LDA predicts that HfPt2S6 (C2/m) has a calculated smallest direct gap of 1.104 eV. HSE06 gives SrMg5Se6 (C2/m, #12) a calculated smallest direct gap of 3.200 eV. DD-PBE0 predicts that KTe (Pbam, #55) (-1.6% biaxial strain parallel to (001)) has a calculated smallest direct gap of 1.802 eV. HSE06 gives γ-MgH2 (Pbcn) (started as Pca21) a calculated smallest direct gap of 4.894 eV. evGW0@r2SCAN predicts that phenacite-type Ge3N4 ((10-10)-plane biaxial strain: -3%, cell clamped out of plane) has a calculated smallest direct gap of 4.846 eV. HSE06 predicts that Cd5Hg2S6Se (Imm2, #44) (under uniaxial strain of -2% in the [100] direction) has a calculated smallest direct gap of 1.120 eV, an energy relative to the unstrained cell of 1.720 meV/atom and a uniaxial stress, positive in tension of -1.048 GPa. HSE06 gives Cs5AuO2Se (P4/mmm, #123) a calculated smallest direct gap of 2.356 eV. r²SCAN predicts that HfS2 (C2/m, #12) has a calculated smallest direct gap of 1.493 eV. r²SCAN gives TlSbTe2 (R-3m, #166) (at 3 gigapascals) (remark: doubtful: the gap is so narrow that the bands may be crossed or inverted) a calculated smallest direct gap of 0.071 eV. HSE06 predicts that ZnZrO3 (Pnma, #62) has a calculated smallest direct gap of 4.892 eV. TPSSh gives InAl2NAs2 (I-4m2, #119) a calculated smallest direct gap of 0.197 eV. DD-PBE0 gives YTlSe2 (P6_3/mmc, #194) (+2% biaxial strain parallel to (0001)) a calculated smallest direct gap of 2.663 eV. HSE06+D3 gives Ga6Al2Se5S3 (P3m1) (at 2 GPa) a calculated smallest direct gap of 2.401 eV. PBEsol predicts that Cd2Si2PSbAs2 (C2, #5) (under uniaxial strain of +1% in the [010] direction) has a calculated smallest direct gap of 0.504 eV. HSE06 gives Mg6SO3Se2 (P1, #1) a calculated smallest direct gap of 2.849 eV. GLLB-SC gives ZrCl4 (I-42m) a calculated smallest direct gap of 7.390 eV. r²SCAN gives ordered PbSe0.8Te0.2 (C2/m, #12) (under uniaxial strain of +0.75% in the [001] direction) a calculated smallest direct gap of 0.770 eV. evGW@r2SCAN gives KAlSe2 (I-42d, #122) a calculated smallest direct gap of 4.936 eV. PBE0 gives NaAlAsH (P6_3mc, #186) (at 9 gigapascals) a calculated smallest direct gap of 4.341 eV. HSE06 gives the (010) surface of MgCd2Te3 (Cc) (20.6 Å film) a calculated smallest direct gap of 2.290 eV. r²SCAN predicts that In3Al2As5 (R3m) (at 4 GPa) has a calculated smallest direct gap of 1.021 eV.